DFT results

MnMo (#166) | LAK (remark: not the ground state) | total magnetic moment 2.52 μB per formula unit